- La3NPBi (space group P2_1/m): optPBE-vdW mean density of states in a window of roughly ±0.4 eV centred on EF 0.152 states/eV per atom
- Sn3Se4 (space group Pbam): mTASK mean density of states in a window of roughly ±0.4 eV centred on EF 0.064 states/eV per atom
- Ta6CuC3S6 (space group C2/m): r²SCAN mean density of states in a window of roughly ±0.4 eV centred on EF 0.260 states/eV per atom
- Nb10ReNi (space group I4/mmm): WC mean density of states in a window of roughly ±0.4 eV centred on EF 0.979 states/eV per atom
- ordered WSi0.75Ge1.25 (space group Imm2), external pressure of 15 GPa: PBEsol mean density of states in a window of roughly ±0.4 eV centred on EF 0.188 states/eV per atom
- MgHfCu4 (space group F-43m), Pt dopant on a Cu site (Pt_Cu), substitution level 1/16: PBEsol mean density of states in a window of roughly ±0.4 eV centred on EF 0.456 states/eV per atom
- Sc6SnSe5 (space group C2/m): r2SCAN+rVV10 mean density of states in a window of roughly ±0.4 eV centred on EF 0.539 states/eV per atom
- LaYPS (space group R3m), Se substituting for S, 1 in 7: HSE06 mean density of states in a window of roughly ±0.4 eV centred on EF 0.301 states/eV per atom
- Ta2NbN3 (space group Amm2): MS2 (remark: doubtful: the average over energy may be far from the value at the Fermi level itself, and can even change the other way) mean density of states in a window of roughly ±0.4 eV centred on EF 0.067 states/eV per atom
- GeSi12C (space group R3m): HISS mean density of states in a window of roughly ±0.4 eV centred on EF 0.014 states/eV per atom
- Ir4Al2InSn3 (space group Pm): PBEsol+SOC mean density of states in a window of roughly ±0.4 eV centred on EF 0.352 states/eV per atom
- MoCu3RuNi3 (space group Cm): r²SCAN mean density of states in a window of roughly ±0.4 eV centred on EF 0.936 states/eV per atom, relative energy E_rel (reference: Pmm2 ordering) -67.94 meV atom⁻¹